Calculations on Fe₅₁Ge₄₉ glass with r2SCAN meta-GGA (remark: a learned potential made the glass; some cells are partly ordered) yield a S_vib(300 K) of 4.09 k_B per atom and a zero-point vibrational energy (ZPVE) of 31.4 meV atom⁻¹.